{"formula": "Cs2F4OSe", "sg": "Cmcm", "xc": "r²SCAN", "electrons per atom (filled shells, F 2p)": 5.6, "band centre from the valence band top (filled shells, F 2p) [eV]": -2.29}
{"formula": "CuZn(110) on β-gallia-structured alumina(100)", "xc": "r2SCAN+rVV10 with HSE06 band edges", "electron barrier [eV]": 3.00}
{"formula": "MgZnSnSe4", "sg": "I-4", "xc": "r2SCAN+rVV10", "rms displacement along one axis at 0 K (Mg) [Å]": 0.061, "rms displacement along one axis at 0 K (Zn) [Å]": 0.051, "rms displacement along one axis at 0 K (Sn) [Å]": 0.039, "rms displacement along one axis at 0 K (Se) [Å]": 0.046}
{"formula": "C14 Mg2Lu", "sg": "P63/mmc", "xc": "GGA-PBEsol", "calculated band gap [eV]": 0.00}
{"formula": "AuHf5Rh6", "sg": "Immm", "xc": "r²SCAN", "mean interband ε2 from 800 to 2500 nm": 29}
{"formula": "Na2RbSe4Ta", "sg": "I-42m", "xc": "r2SCAN+rVV10", "nearest neighbours (Ta–Se) [Å]": 2.40, "nearest neighbours (Na–Se) [Å]": 2.87, "nearest neighbours (Rb–Se) [Å]": 3.59}
{"formula": "hexagonal Bi2Ge2Te5", "sg": "P-3m1", "xc": "r2SCAN+rVV10", "density [g/cm³]": 7.14, "energy above competing phases [meV/atom]": 35, "cohesive energy [eV/atom]": 3.01, "observed": "density = 7.17 g/cm³ (trigonal, 293 K, calculated from lattice parameters)"}
{"formula": "iron diarsenide (101) deposited on orthorhombic barium titanate (100)", "xc": "r2SCAN+rVV10", "work of separation [J/m²]": 1.26, "shortest distance across [Å]": 1.90, "interface dipole [eV]": 0.495}
{"formula": "Sr2LuSbO6", "sg": "C2/m", "xc": "MACE-MPA-0 (machine-learned potential)", "volume [Å³ per atom]": 14.0}
{"formula": "CrZn3", "sg": "I4/mmm", "case": "↑↓↑↓ spin stacking of (100) planes", "xc": "r²SCAN", "magnetic moment [μB per atom]": 0.00}
{"formula": "Cu2MgO4", "sg": "I41/a", "xc": "r²SCAN", "highest phonon frequency [cm-1]": 708, "mean phonon frequency [cm-1]": 385, "Debye temperature of the mean phonon frequency [K]": 739, "widest phonon gap [cm-1]": 34, "zero point energy [meV/atom]": 71.7, "isochoric specific heat at 298 K [J/(g K)]": 0.599}
{"formula": "O4PtRu", "sg": "Cmmm", "case": "-2.4% (001) biaxial strain", "xc": "PBEsol+DMFT", "largest lasting moment of a d shell in the paramagnet [μB]": 1.121, "largest instantaneous moment of a d shell [μB]": 1.772}
{"formula": "Co3Ir", "sg": "Imm2", "xc": "r²SCAN", "resistivity times mean free path along worst axis [×10⁻¹⁶ Ω m²]": 9.20, "spin polarisation of current [%]": 14}
{"formula": "CGeSi8", "sg": "Imm2", "xc": "HSE06", "density of states within about 0.4 eV of the Fermi level [states/eV per atom]": 0.017}
{"formula": "AgAl2Au2Y", "sg": "P-3m1", "xc": "r²SCAN", "volume [Å³ per atom]": 19.0}
{"formula": "PtSTe/HfSSe van der Waals heterostructure", "xc": "r2SCAN+rVV10 with HSE06 band edges", "electron barrier from the lower sheet into the upper [eV]": 0.909}
{"formula": "BaPt2Sn2", "sg": "P21/m", "xc": "r²SCAN", "elastic constant (C11) [GPa]": 140, "elastic constant (C13) [GPa]": 70.9, "elastic constant (C23) [GPa]": 71.8, "elastic constant (C33) [GPa]": 120}
{"formula": "Cu2FeS4Si", "sg": "I-42m", "xc": "HSE06", "calculated band gap [eV]": 2.48}
{"formula": "Er2BiSe", "sg": "R-3m", "xc": "SevenNet-0 (machine-learned potential)", "volume [Å³ per atom]": 26.8}
{"formula": "beta-AgO3V", "sg": "Cm", "case": "holes", "xc": "r2SCAN + spin-orbit coupling", "remark": "The holes are so heavy that they may hop rather than move in bands, which the calculation assumes", "Seebeck coefficient at 300 K (doping 1e+18 per cm³) [μV/K]": 763, "Seebeck coefficient at 300 K (doping 1e+19 per cm³) [μV/K]": 564, "Seebeck coefficient at 300 K (doping 1e+20 per cm³) [μV/K]": 365, "Seebeck coefficient at 300 K (doping 1e+21 per cm³) [μV/K]": 159}
{"formula": "LuPd2Ge", "sg": "Pnma", "xc": "r²SCAN", "resistivity times mean free path along worst axis [×10⁻¹⁶ Ω m²]": 43.0}
{"formula": "BaNb8O14", "sg": "Pbam", "xc": "r²SCAN", "mean on site force constant (Ba) [N/m]": 98, "mean on site force constant (Nb) [N/m]": 384, "mean on site force constant (O) [N/m]": 192}
{"formula": "Ba2InS5Te", "sg": "Cmc21", "xc": "r2SCAN+rVV10", "remark": "has imaginary modes", "most imaginary phonon frequency [cm-1]": -100, "highest phonon frequency [cm-1]": 340}
{"formula": "ClH3Li4O3", "sg": "P21/m", "case": "holes", "xc": "r2SCAN + spin-orbit coupling", "remark": "The holes are so heavy that they may hop rather than move in bands, which the calculation assumes", "highest power factor over relaxation time (300 K) [×10¹⁰ W/(m K² s)]": 6.9, "highest power factor over relaxation time (600 K) [×10¹⁰ W/(m K² s)]": 9.6, "highest power factor over relaxation time (900 K) [×10¹⁰ W/(m K² s)]": 9.9}
{"formula": "Zr8Co2Ru", "sg": "C2/m", "xc": "r²SCAN", "shear modulus [GPa]": 37.4, "Young's modulus [GPa]": 101, "Poisson ratio": 0.36, "density [g/cm³]": 7.25, "hydrostatic bulk modulus [GPa]": 117, "universal anisotropy index": 0.40}
{"formula": "Cd2O12S3Tl2", "sg": "P213", "xc": "rVV10", "isotropic shear modulus [GPa]": 20.3, "isotropic Young's modulus [GPa]": 51.4, "isotropic Poisson's ratio": 0.268, "elastic constant C11 [GPa]": 66.4, "elastic constant C12 [GPa]": 22.2, "elastic constant C13 [GPa]": 22.2, "observed": "C11 = 78 GPa (I (cubic), single crystal, Brillouin scattering), C12 = 30.6 GPa (I (cubic), single crystal, Brillouin scattering)"}
{"formula": "orthorhombic perovskite GaHoO3", "xc": "r²SCAN", "shear modulus [GPa]": 96, "Young's modulus [GPa]": 250}
{"formula": "MgHgSe2", "sg": "R3m", "xc": "r2SCAN+rVV10 shifted to the HSE06 gap", "calculated onset above band gap [eV]": 0.03, "onset of direct absorption at 10 per μm [eV]": 2.33, "direct absorption at 589 nm [per μm]": 8.2, "efficiency of an ideal solar cell 0.5 μm thick by direct absorption [%]": 31.7}
{"formula": "Mg2Sc2Cu3Zn", "sg": "P-4m2", "xc": "rev-vdW-DF2", "density of states within about 0.2 eV of the Fermi level [states/eV per atom]": 0.662}
{"formula": "Ta3B2C2", "sg": "P-6m2", "xc": "GGA-PBEsol", "shear modulus [GPa]": 188, "Young's modulus [GPa]": 474}
{"formula": "AlGaN2", "sg": "P4/nmm", "xc": "PBEsol on HSE06 bands + spin-orbit coupling", "electron mobility at 300 K (mean over directions) [cm²/(V s)]": 529.1, "electron mobility at 300 K (in the basal plane) [cm²/(V s)]": 562.9, "electron mobility at 300 K (along c) [cm²/(V s)]": 461.4, "hole mobility at 300 K (mean over directions) [cm²/(V s)]": 130.1, "hole mobility at 300 K (in the basal plane) [cm²/(V s)]": 119.9, "hole mobility at 300 K (along c) [cm²/(V s)]": 150.4, "observed": "Al0.5Ga0.5N (alloy, P63mc): electron mobility = 74 cm²/(V s) (film, 4.4e+18 carriers per cm³, n-type, Si-In co-doped); Al0.5Ga0.5N (alloy, wurtzite, P63mc): hole mobility = 2.7 cm²/(V s) (film, 2.2e+17 carriers per cm³, p-type, Mg-doped, on AlN/sapphire template)"}
{"formula": "Cr4TaTi", "sg": "F-43m", "case": "-2% (110) biaxial strain", "xc": "PBEsol+DMFT", "largest lasting moment of a d shell in the paramagnet [μB]": 0.142, "largest instantaneous moment of a d shell [μB]": 1.971, "mass enhancement of the quasiparticles": 1.209}